LiNa2BiBr6 in #146 was studied in GGA-PBEsol, where its unit cell volume (hexagonal axes) equals 929.2 Å³ and its number of formula units Z equals 3.
Within mBEEF, HfZrSbAs in #156 is found to have a unit cell volume of 341.6 Å³ and a number of atoms in the cell of 16.
Within HSE06 hybrid DFT, Rb2HfF4Br2 in C2/m is found to have a volume of the unit cell of 473.1 Å³ and a number of atoms in the cell of 18.
Pb3MgSnS5 in #160 was studied in r2SCAN-L, where its cell volume V (hexagonal axes) equals 731.5 Å³ and its number of atoms in the cell equals 30.